Simulation summary

Formula & Space group & Case & Theory & Result \\
\hline
rhombohedral Cs$_{2}$TlVF$_{6}$ & R-3m, #166 & - & HSE06 & calculated E$_{g}$ 3.7 eV \\
tetragonal BaMgSi & P4/nmm, #129 & neutral vacancy on the magnesium sublattice, Mg-rich & r²SCAN & formation enthalpy 2.1 eV \\
tetragonal ZnBeS$_{2}$ & P-4m2, #115 & - & r²SCAN & main Raman peak position 151 cm-1; percent area of the most intense Raman band 46; Raman scattering efficiency of the most intense mode 130 ×10⁻⁹ per cm per sr; total Raman scattering efficiency 280 ×10⁻⁹ per cm per sr; average electronic dielectric constant 5.21 \\
hexagonal Nb$_{4}$AlC$_{3}$ & P6$_{3}$/mmc, #194 & - & HSE06 & E$_{form}$ -0.7 eV/atom \\
monoclinic LiCrW$_{2}$O$_{8}$ & C2/c, #15 & - & r2SCAN+U & shortest W–O bond length 1.79 Å; shortest Cr–O bond length 1.96 Å; shortest Li–O bond length 2.06 Å \\
rhombohedral BaRh$_{12}$Si$_{6}$ & R-3m, #166 & - & r²SCAN & average QTAIM charge of Ba 1.37 e; average QTAIM charge of Rh -0.65 e; average QTAIM charge of Si 1.07 e \\
cubic GaP(100)/cubic LaAlO$_{3}$(100) junction, fit 3 & - & - & r2SCAN+rVV10 & work of separation W$_{sep}$ 1.44 J/m^2; minimum interfacial distance 1.85 Å; interfacial dipole energy 1.77 eV \\
orthorhombic LaTiNbO$_{6}$ & Pna2$_{1}$, #33 & - & r²SCAN & density of states effective mass for electrons 4.5 m₀; conduction-band effective DOS at 300 K 2.4e+20 per cm³; energy of the next conduction band above the lowest one 0.00 eV; effective mass of holes 4.0 m₀; density-of-states mass m$_{d}$* for holes 7.8 m₀; effective density of states in the valence band at 300 K 5.5e+20 per cm³ \\
orthorhombic Na$_{4}$LiVCl$_{8}$ & Cmmm, #65 & - & r2SCAN+U & Curie–Weiss temperature -0.91 K \\
trigonal BaSnTeO$_{6}$ & P-31c, #163 & at 300 K & r²SCAN & frequency below which phonons contribute 50% of κ$_{L}$ 63 cm-1; frequency below which phonons contribute 90% of κ$_{L}$ 201 cm-1 \\
hexagonal YHSe & P-6m2, #187 & - & r2SCAN+rVV10 & V/N 16 Å³ per atom \\
monoclinic CsIBr$_{4}$ & C2/c, #15 & - & r2SCAN+rVV10 shifted to the HSE06 gap & refractive index extrapolated to infinite wavelength 2.25; ion-clamped dielectric constant 5.05; refractive index at 589 nm 2.48; long-wavelength Δn 0.427; birefringence at a wavelength of 589 nm 0.564; Abbe number 6.2 \\